Computed values

formula; symmetry; functional; γ (most stable face and termination) [J/m²]; work function Φ for the most stable facet and termination [eV]
tetragonal Sc5Sb4S; I4/mmm; r2SCAN; 0.53; 4.10